First-principles data

Mg5Ag2In2 in No. 64
functional: r²SCAN
absorption cross section per unit volume of a small sphere in water from 400 to 700 nm: 7.6 μm²/μm³
absorption cross section per unit volume of a small sphere in water from 700 to 1350 nm: 1.8 μm²/μm³

YScAu4Ga2 in No. 166
functional: r²SCAN
absorption cross section per unit volume of a small sphere in water from 400 to 700 nm: 24 μm²/μm³
absorption cross section per unit volume of a small sphere in water from 700 to 1350 nm: 3.2 μm²/μm³

HfTiZn in No. 123
functional: r²SCAN
absorption cross section per unit volume of a small sphere in water from 400 to 700 nm: 14 μm²/μm³
absorption cross section per unit volume of a small sphere in water from 700 to 1350 nm: 4.6 μm²/μm³

HfZr5Ru4 in No. 123
functional: r²SCAN
absorption cross section per unit volume of a small sphere in water from 400 to 700 nm: 11 μm²/μm³
absorption cross section per unit volume of a small sphere in water from 700 to 1350 nm: 4.7 μm²/μm³

YV6Ge6 in No. 191
functional: r²SCAN
absorption cross section per unit volume of a small sphere in water from 400 to 700 nm: 13 μm²/μm³
absorption cross section per unit volume of a small sphere in water from 700 to 1350 nm: 5.3 μm²/μm³

Ag4ZnSn in No. 123
functional: r²SCAN
absorption cross section per unit volume of a small sphere in water from 400 to 700 nm: 11 μm²/μm³
absorption cross section per unit volume of a small sphere in water from 700 to 1350 nm: 2.4 μm²/μm³

ScTa2Ru3 in No. 123
functional: r²SCAN
absorption cross section per unit volume of a small sphere in water from 400 to 700 nm: 8.6 μm²/μm³
absorption cross section per unit volume of a small sphere in water from 700 to 1350 nm: 4.9 μm²/μm³

La2Ru2Zn15 in R-3m
functional: r²SCAN
absorption cross section per unit volume of a small sphere in water from 400 to 700 nm: 16 μm²/μm³
absorption cross section per unit volume of a small sphere in water from 700 to 1350 nm: 3.7 μm²/μm³

AgBiZnO4 in Imma
functional: r²SCAN
absorption cross section per unit volume of a small sphere in water from 400 to 700 nm: 10 μm²/μm³
absorption cross section per unit volume of a small sphere in water from 700 to 1350 nm: 6.0 μm²/μm³

TaPd3Zn2 in No. 123
functional: r²SCAN
absorption cross section per unit volume of a small sphere in water from 400 to 700 nm: 18 μm²/μm³
absorption cross section per unit volume of a small sphere in water from 700 to 1350 nm: 4.9 μm²/μm³

Hf2IrCu in Fm-3m
functional: r²SCAN
absorption cross section per unit volume of a small sphere in water from 400 to 700 nm: 20 μm²/μm³
absorption cross section per unit volume of a small sphere in water from 700 to 1350 nm: 6.3 μm²/μm³

Ca3Mg9Rh2 in No. 71
functional: r²SCAN
absorption cross section per unit volume of a small sphere in water from 400 to 700 nm: 27 μm²/μm³
absorption cross section per unit volume of a small sphere in water from 700 to 1350 nm: 3.9 μm²/μm³

SrLa2Te3 in P-3m1
functional: r²SCAN+rVV10
absorption cross section per unit volume of a small sphere in water from 400 to 700 nm: 12 μm²/μm³
absorption cross section per unit volume of a small sphere in water from 700 to 1350 nm: 21 μm²/μm³

MgAg2Zn in No. 225
functional: r²SCAN
absorption cross section per unit volume of a small sphere in water from 400 to 700 nm: 21 μm²/μm³
absorption cross section per unit volume of a small sphere in water from 700 to 1350 nm: 0.62 μm²/μm³

HfZrCo2 in No. 225
functional: r²SCAN
absorption cross section per unit volume of a small sphere in water from 400 to 700 nm: 10 μm²/μm³
absorption cross section per unit volume of a small sphere in water from 700 to 1350 nm: 7.6 μm²/μm³

TiTaCrRu in No. 99
functional: r²SCAN
absorption cross section per unit volume of a small sphere in water from 400 to 700 nm: 7.6 μm²/μm³
absorption cross section per unit volume of a small sphere in water from 700 to 1350 nm: 4.9 μm²/μm³

MgZr3As4 in No. 65
functional: r²SCAN
absorption cross section per unit volume of a small sphere in water from 400 to 700 nm: 15 μm²/μm³
absorption cross section per unit volume of a small sphere in water from 700 to 1350 nm: 8.9 μm²/μm³

In2TaF8 in No. 2
functional: r²SCAN+rVV10
absorption cross section per unit volume of a small sphere in water from 400 to 700 nm: 1.6 μm²/μm³
absorption cross section per unit volume of a small sphere in water from 700 to 1350 nm: 7.4 μm²/μm³

CaIn2Bi in No. 119
functional: r²SCAN+rVV10
absorption cross section per unit volume of a small sphere in water from 400 to 700 nm: 13 μm²/μm³
absorption cross section per unit volume of a small sphere in water from 700 to 1350 nm: 3.0 μm²/μm³

HfZrFeRu in F-43m
functional: r²SCAN
absorption cross section per unit volume of a small sphere in water from 400 to 700 nm: 9.6 μm²/μm³
absorption cross section per unit volume of a small sphere in water from 700 to 1350 nm: 5.1 μm²/μm³

Sc3Pd in No. 62
functional: r²SCAN
absorption cross section per unit volume of a small sphere in water from 400 to 700 nm: 21 μm²/μm³
absorption cross section per unit volume of a small sphere in water from 700 to 1350 nm: 5.2 μm²/μm³

CaGa2Al4 in No. 65
functional: r²SCAN
absorption cross section per unit volume of a small sphere in water from 400 to 700 nm: 8.3 μm²/μm³
absorption cross section per unit volume of a small sphere in water from 700 to 1350 nm: 3.5 μm²/μm³

Ti2Pd4Cu3 in C2/m
functional: r²SCAN
absorption cross section per unit volume of a small sphere in water from 400 to 700 nm: 10 μm²/μm³
absorption cross section per unit volume of a small sphere in water from 700 to 1350 nm: 3.9 μm²/μm³

PtAu3Zn8 in No. 69
functional: r²SCAN
absorption cross section per unit volume of a small sphere in water from 400 to 700 nm: 18 μm²/μm³
absorption cross section per unit volume of a small sphere in water from 700 to 1350 nm: 2.6 μm²/μm³

Mg2Zn in No. 180
functional: r²SCAN
absorption cross section per unit volume of a small sphere in water from 400 to 700 nm: 7.0 μm²/μm³
absorption cross section per unit volume of a small sphere in water from 700 to 1350 nm: 1.5 μm²/μm³

Ru2GaB2 in No. 139
functional: r²SCAN
absorption cross section per unit volume of a small sphere in water from 400 to 700 nm: 8.8 μm²/μm³
absorption cross section per unit volume of a small sphere in water from 700 to 1350 nm: 9.9 μm²/μm³

GaHfS in No. 129
functional: r²SCAN
absorption cross section per unit volume of a small sphere in water from 400 to 700 nm: 16 μm²/μm³
absorption cross section per unit volume of a small sphere in water from 700 to 1350 nm: 8.1 μm²/μm³

Ba2Au6Ga in No. 164
functional: r²SCAN
absorption cross section per unit volume of a small sphere in water from 400 to 700 nm: 24 μm²/μm³
absorption cross section per unit volume of a small sphere in water from 700 to 1350 nm: 6.1 μm²/μm³

Ca2Rh5GaGe2 in No. 127
functional: r²SCAN
absorption cross section per unit volume of a small sphere in water from 400 to 700 nm: 19 μm²/μm³
absorption cross section per unit volume of a small sphere in water from 700 to 1350 nm: 5.7 μm²/μm³

HfCuIn in No. 63
functional: r²SCAN
absorption cross section per unit volume of a small sphere in water from 400 to 700 nm: 13 μm²/μm³
absorption cross section per unit volume of a small sphere in water from 700 to 1350 nm: 5.1 μm²/μm³

NiPd2Au in No. 166
functional: r²SCAN
absorption cross section per unit volume of a small sphere in water from 400 to 700 nm: 15 μm²/μm³
absorption cross section per unit volume of a small sphere in water from 700 to 1350 nm: 3.9 μm²/μm³

Ba3Mg2Bi4 in C2/m
functional: r²SCAN+rVV10
absorption cross section per unit volume of a small sphere in water from 400 to 700 nm: 7.9 μm²/μm³
absorption cross section per unit volume of a small sphere in water from 700 to 1350 nm: 1.3 μm²/μm³